Computed values

Li2SrGeS4 in No. 121, at 300 K; r²SCAN; lattice thermal conductivity within one 100 nm grain (a): 2.7 W/(m K); lattice thermal conductivity within one 100 nm grain (b): 2.7 W/(m K); lattice thermal conductivity within one 100 nm grain (c): 2.0 W/(m K)
Ba2Gd(CO3)2F3 in No. 60, at 600 K; r²SCAN; lattice thermal conductivity within one 100 nm grain (a): 0.88 W/(m K); lattice thermal conductivity within one 100 nm grain (b): 0.85 W/(m K); lattice thermal conductivity within one 100 nm grain (c): 0.90 W/(m K)
Ba2MnS3 in Pnma, at 300 K; r2SCAN+rVV10; lattice thermal conductivity within one 100 nm grain (a): 1.5 W/(m K); lattice thermal conductivity within one 100 nm grain (b): 2.4 W/(m K); lattice thermal conductivity within one 100 nm grain (c): 1.1 W/(m K)
YCrOTe2 in No. 12, at 300 K; r²SCAN (remark: metallic, and in good metals electrons carry most of the heat; the lattice part leaves out scattering by electrons, so may be too high); lattice thermal conductivity within one 100 nm grain (a): 2.1 W/(m K); lattice thermal conductivity within one 100 nm grain (b): 4.0 W/(m K); lattice thermal conductivity within one 100 nm grain (c): 1.4 W/(m K)
Y2CuB4O10 in No. 14, at 600 K; r²SCAN; lattice thermal conductivity within one 100 nm grain (a): 3.1 W/(m K); lattice thermal conductivity within one 100 nm grain (b): 3.3 W/(m K); lattice thermal conductivity within one 100 nm grain (c): 4.9 W/(m K)
Cs2UO4 in No. 139, at 300 K; r²SCAN; lattice thermal conductivity within one 100 nm grain (a): 4.2 W/(m K); lattice thermal conductivity within one 100 nm grain (b): 4.2 W/(m K); lattice thermal conductivity within one 100 nm grain (c): 0.96 W/(m K)
Lu(OH)2Cl in No. 11, at 300 K; r2SCAN+rVV10; lattice thermal conductivity within one 100 nm grain (a): 3.6 W/(m K); lattice thermal conductivity within one 100 nm grain (b): 6.4 W/(m K)
InMoO4 in No. 65, at 300 K; r2SCAN+U; lattice thermal conductivity within one 100 nm grain (a): 11 W/(m K); lattice thermal conductivity within one 100 nm grain (b): 7.0 W/(m K); lattice thermal conductivity within one 100 nm grain (c): 19 W/(m K)
NdPO4 in No. 14, at 300 K; r²SCAN; lattice thermal conductivity within one 100 nm grain (a): 3.3 W/(m K); lattice thermal conductivity within one 100 nm grain (b): 2.6 W/(m K); lattice thermal conductivity within one 100 nm grain (c): 3.0 W/(m K)
tavorite-type LiCo(SO4)F, at 300 K; r2SCAN+U; lattice thermal conductivity within one 100 nm grain (a): 2.5 W/(m K); lattice thermal conductivity within one 100 nm grain (b): 2.9 W/(m K); lattice thermal conductivity within one 100 nm grain (c): 2.2 W/(m K)